formula  symmetry  theory  result
rhombohedral Sc4Pd3Pt  R-3m, no. 166  r²SCAN  partial DOS of Sc 3d states at EF per eV and Sc atom 0.64; partial DOS of Pd 4d states at EF per eV and Pd atom 0.21; partial DOS of Pt 5d states at EF per eV and Pt atom 0.20
Th3P4-type Nd3Te4  -  r²SCAN+rVV10  partial DOS of Nd 5d states at EF per eV and Nd atom 1.28; partial DOS of Te 5s states at EF per eV and Te atom 0.024; partial DOS of Te 5p states at EF per eV and Te atom 0.11
cubic Zr6AuBi  Pm-3, no. 200  r²SCAN  partial DOS of Zr 4d states at EF per eV and Zr atom 0.66; partial DOS of Au 5d states at EF per eV and Au atom 0.062; partial DOS of Bi 6s states at EF per eV and Bi atom 0.027; partial DOS of Bi 6p states at EF per eV and Bi atom 0.21
orthorhombic RbZnSbTe3  Cmcm, no. 63  r²SCAN+rVV10  partial DOS of Zn 3d states at EF per eV and Zn atom 0.001; partial DOS of Sb 5s states at EF per eV and Sb atom 0.016; partial DOS of Sb 5p states at EF per eV and Sb atom 0.057; partial DOS of Te 5s states at EF per eV and Te atom 0.001; partial DOS of Te 5p states at EF per eV and Te atom 0.024
MgPd4Zn2Sn  P4/mmm  r²SCAN  partial DOS of Pd 4d states at EF per eV and Pd atom 0.21; partial DOS of Zn 3d states at EF per eV and Zn atom 0.006; partial DOS of Sn 5s states at EF per eV and Sn atom 0.095; partial DOS of Sn 5p states at EF per eV and Sn atom 0.47
eta-Hf3N2  R-3m, no. 166  r²SCAN  partial DOS of Hf 5d states at EF per eV and Hf atom 0.34; partial DOS of N 2p states at EF per eV and N atom 0.067
orthorhombic Sc4AgAl3  Pmmm, no. 47  r²SCAN  partial DOS of Sc 3d states at EF per eV and Sc atom 0.96; partial DOS of Ag 4d states at EF per eV and Ag atom 0.18; partial DOS of Al 3p states at EF per eV and Al atom 0.24
Si2Se  Cmcm  r²SCAN+rVV10  partial DOS of Si 3p states at EF per eV and Si atom 0.010; partial DOS of Se 4p states at EF per eV and Se atom 0.012